According to r²SCAN, Ge1 Se3 Tl1 (P2_1/c, #14) has a magnetization M of 0.00 μ_B/atom.

At the r²SCAN level, Nb11 O52 Tc7 (P3, #143) shows a magnetization M of 0.00 μ_B/atom.

According to r²SCAN, Mn1 O3 Sr2 (Pnma, #62) has a magnetization M of 0.00 μ_B/atom.

At the r2SCAN+rVV10 level, C8H12N6NiO2S2 (P2_1/c, #14) shows a magnetization M of 0.00 μ_B/atom.

According to r2SCAN+U, Co1 F7 Na3 (Cm, #8) has a magnetization M of 0.09 μ_B/atom.

According to r²SCAN, trivanadium tetrasulfide (C2/m, #12) has a magnetization M of 0.00 μ_B/atom.

According to r²SCAN, Ca6Pd2Ga (Immm) has a magnetization M of 0.08 μ_B/atom.

According to r2SCAN+U+rVV10, As2 Mn1 Ni4 O28 Re4 Te1 (P312, #149) (remark: the magnetic order is undecided) has a magnetization M of 0.03 μ_B/atom.

At the r2SCAN+rVV10 level, Ag3HgGaTe4 (P-43m) shows a magnetization M of 0.00 μ_B/atom.

According to HSE, C6H23N3NiO7S (P-1, #2) has a magnetization M of 0.05 μ_B/atom.

According to HISS, Ag2 Co5 Ir1 (Amm2, #38) (+0.5% uniaxial strain along [001]) has a magnetization M of 1.35 μ_B/atom.

At the r²SCAN level, LaScTeO6 (P312) shows a magnetization M of 0.00 μ_B/atom.

At the r²SCAN level, Ba1 Cu1 F5 (C2/m, #12) shows a magnetization M of 0.00 μ_B/atom.

According to r2SCAN+U, BaCuO2 (P4/mmm) has a magnetization M of 0.00 μ_B/atom.

According to HSE, Mn1 Pd1 S3 Se1 (Cm, #8) (+1.6% uniaxial strain along [010]) has a magnetization M of 0.50 μ_B/atom.

At the r²SCAN level, As1 Mg6 (Pmmn, #59) shows a magnetization M of 0.00 μ_B/atom.